First-principles data

Within PBEsol, Ta2WB2 (P4/mbm, #127) is found to have a PBEsol temperature derivative of pressure at constant volume and 300 K of 4.37 MPa/K and an absolute value of the average CLTE at 300 K, calculated with PBEsol of 4.8 10⁻⁶/K.
marcasite ruthenium diphosphide was studied in PBEsol, where its PBEsol temperature derivative of pressure at constant volume and 300 K equals 2.90 MPa/K and its absolute value of the average CLTE at 300 K, calculated with PBEsol equals 4.8 10⁻⁶/K.
K2AcClF4 (P4/mmm, #123) was studied in PBEsol, where its PBEsol temperature derivative of pressure at constant volume and 300 K equals 3.16 MPa/K and its (∂T/∂P)_S at 300 K from PBEsol equals 17.2 K/GPa.
Within PBEsol, cubic yttrium hydride oxide (F-43m, #216) is found to have a PBEsol temperature derivative of pressure at constant volume and 300 K of 3.34 MPa/K and an absolute value of the average CLTE at 300 K, calculated with PBEsol of 8.7 10⁻⁶/K.
EuNbN2 (R-3m, #166) was studied in PBEsol, where its PBEsol temperature derivative of pressure at constant volume and 300 K equals 5.41 MPa/K.